First-principles data

* AuLa (Pnma, orthorhombic): vdW-DF2 cell volume V 245.7 Å³, number of formula units Z 4
* Sb2Ga2PAs3 (Pm, monoclinic): DFT (LDA) cell volume V 200.1 Å³, number of formula units Z 1
* CdMgO2 (P4/mmm, tetragonal): DFT-PBE cell volume V 48.37 Å³, number of formula units Z 1, volume per atom 12.09 Å³
* BiAuHg2 (F-43m, cubic): DFT-PBE volume of the conventional unit cell (Z = 4) 394.4 Å³, volume per atom 24.65 Å³
* HgO (P3_221, trigonal): PBE+D3(BJ) conventional cell volume 101.6 Å³, number of formula units Z 3
* GaInAsSb (P4/mmm, tetragonal): BEEF-vdW conventional cell volume 100.5 Å³, number of formula units Z 1, volume per atom 25.12 Å³
* Ti2PbCaO6 (P4/mmm, tetragonal): DFT-PBE unit cell volume (10 atoms) 120.7 Å³, volume per atom 12.07 Å³
* TiFe2Co2Au (Imm2): CHGNet 0.3.0 (machine-learned potential) volume of the unit cell (12 atoms) 154.8 Å³
* HgAg6SiSe6 (Pmn2_1, orthorhombic): r2SCAN+rVV10 cell volume V 638.7 Å³, number of atoms in the cell 28, volume per atom 22.81 Å³
* CdPb3SeTe3 (Pmmm, orthorhombic): PET-OMat-S (machine-learned potential) unit cell volume 259.2 Å³, number of atoms in the cell 8, volume per atom 32.40 Å³
* GaZnScSi (Pmmm, orthorhombic): DFT-PBEsol cell volume (Z = 1) 62.61 Å³
* BeH2B2O5 (C2): r2SCAN0 cell volume V 210.0 Å³, number of atoms in the cell 20
* RhIrFe4Si2 (P-4m2, tetragonal): DFT (r2SCAN) unit-cell volume 96.75 Å³, number of atoms in the cell 8, volume per atom 12.09 Å³
* CrSi (P213): vdW-DF3-opt2 unit cell volume 96.00 Å³, number of atoms in the cell 8, volume per atom 12.00 Å³
* Pd4Fe3 (C2/m, monoclinic): HSE12s conventional cell volume 209.3 Å³, number of atoms in the cell 14
* Ni6PtIrSi8 (Pm, monoclinic): DFT-PBEsol volume of the unit cell (Z = 1) 200.9 Å³